Computed values

Q: What does DFT-r2SCAN give for Sc2Zn3Al3 in Pmmm?
A: The R(450 nm) is 54 %, the R(550 nm) is 57 %, the R(633 nm) is 54 % and the R(650 nm) is 54 %.

Q: What does DFT-r2SCAN give for Ba5Rh2Zn5 in C2/m?
A: The R(450 nm) is 50 %, the R(550 nm) is 51 %, the R(633 nm) is 54 % and the R(650 nm) is 54 %.

Task: estimate the DFT-r2SCAN result for Y3Au3Zn8 in C2/m.
Answer: R(450 nm) 55 %, R(550 nm) 58 %, R(633 nm) 65 % and R(650 nm) 66 %

Task: estimate the DFT-r2SCAN result for tetragonal GaIn$_4$IrLa in No. 123.
Answer: R(450 nm) 55 %, R(550 nm) 61 %, R(633 nm) 61 % and R(650 nm) 61 %

Q: What does DFT-r2SCAN give for trigonal Ti$_8$C$_3$As$_2$N$_3$ in No. 164?
A: The R(450 nm) is 46 %, the R(550 nm) is 51 %, the R(633 nm) is 58 % and the R(650 nm) is 58 %.

Task: estimate the DFT-r2SCAN result for orthorhombic AlZn$_2$AuY in No. 44.
Answer: R(450 nm) 48 %, R(550 nm) 50 %, R(633 nm) 59 % and R(650 nm) 61 %

Q: What does DFT-r2SCAN give for orthorhombic GaAuMgCa in No. 38?
A: The R(450 nm) is 61 %, the R(550 nm) is 55 %, the R(633 nm) is 52 % and the R(650 nm) is 53 %.

Task: estimate the DFT-r2SCAN result for hexagonal Cu$_9$Mg$_2$Sr in No. 194.
Answer: R(450 nm) 61 %, R(550 nm) 69 %, R(633 nm) 76 % and R(650 nm) 76 %

Task: estimate the DFT-r2SCAN result for rhombohedral InPd$_4$Sc$_2$Y in No. 166.
Answer: R(450 nm) 30 %, R(550 nm) 41 %, R(633 nm) 51 % and R(650 nm) 54 %

Task: estimate the DFT-r2SCAN result for V2AuC in R-3m.
Answer: R(450 nm) 51 %, R(550 nm) 60 %, R(633 nm) 63 % and R(650 nm) 61 %

Q: What does r²SCAN+rVV10 give for rhombohedral Ca$_2$SrN in No. 166?
A: The R(450 nm) is 23 %, the R(550 nm) is 39 %, the R(633 nm) is 46 % and the R(650 nm) is 48 %.

Q: What does DFT-r2SCAN give for La4PdIn12 in Im-3m?
A: The R(450 nm) is 63 %, the R(550 nm) is 69 %, the R(633 nm) is 70 % and the R(650 nm) is 70 %.

Q: What does DFT-r2SCAN give for rhombohedral SnAlAu$_4$Mg$_2$ in No. 166?
A: The R(450 nm) is 78 %, the R(550 nm) is 79 %, the R(633 nm) is 79 % and the R(650 nm) is 80 %.

Q: What does DFT-r2SCAN give for tetragonal AuIrSc$_2$ in No. 123?
A: The R(450 nm) is 31 %, the R(550 nm) is 40 %, the R(633 nm) is 52 % and the R(650 nm) is 54 %.

Q: What does DFT-r2SCAN give for orthorhombic SnLa$_2$Si$_2$ in No. 65?
A: The R(450 nm) is 46 %, the R(550 nm) is 57 %, the R(633 nm) is 58 % and the R(650 nm) is 57 %.

Task: estimate the DFT-r2SCAN result for HfCo5 in P6/mmm.
Answer: R(450 nm) 60 %, R(550 nm) 59 %, R(633 nm) 59 % and R(650 nm) 59 %

Task: estimate the DFT-r2SCAN result for orthorhombic CoP$_2$ in No. 58.
Answer: R(450 nm) 46 %, R(550 nm) 42 %, R(633 nm) 43 % and R(650 nm) 42 %

Q: What does DFT-r2SCAN give for Ba2Pt4CuSb3 in P-4m2?
A: The R(450 nm) is 44 %, the R(550 nm) is 50 %, the R(633 nm) is 48 % and the R(650 nm) is 48 %.

Q: What does DFT-r2SCAN give for tetragonal AuPdIrLa$_2$ in No. 129?
A: The R(450 nm) is 50 %, the R(550 nm) is 50 %, the R(633 nm) is 52 % and the R(650 nm) is 52 %.

Task: estimate the r²SCAN+U result for Mg3Fe3O8 in R-3m.
Answer: R(450 nm) 17 %, R(550 nm) 13 %, R(633 nm) 11 % and R(650 nm) 11 %

Task: estimate the DFT-r2SCAN result for orthorhombic AlZn$_2$Ni in No. 59.
Answer: R(450 nm) 61 %, R(550 nm) 57 %, R(633 nm) 52 % and R(650 nm) 50 %

Q: What does DFT-r2SCAN give for tetragonal Pt$_9$Mg$_2$Ge in No. 123?
A: The R(450 nm) is 61 %, the R(550 nm) is 66 %, the R(633 nm) is 61 % and the R(650 nm) is 61 %.

Q: What does DFT-r2SCAN give for monoclinic Pd$_2$Sr$_3$Si$_4$ in No. 12?
A: The R(450 nm) is 36 %, the R(550 nm) is 47 %, the R(633 nm) is 48 % and the R(650 nm) is 48 %.

Q: What does DFT-r2SCAN give for FeNiPt2 in I4/mmm?
A: The R(450 nm) is 66 %, the R(550 nm) is 64 %, the R(633 nm) is 65 % and the R(650 nm) is 64 %.